[r2SCAN+D3(BJ)] HgSnSeTe (space group P-6m2): unit cell volume = 289.0 Å³, number of atoms in the cell = 8, volume per atom = 36.12 Å³